triclinic CuY3O6 [P-1]
functional: r2SCAN+U
ω_max(Γ) without LO-TO splitting: 636 cm^-1
IR intensity ratio I_max/ΣI: 20 %
band strength A of the most intense infrared absorption: 1559 km/mol per formula unit
volume-normalized sum of all IR mode intensities: 59.10 km/mol per Å³
wavenumber of the most intense infrared absorption band: 336 cm^-1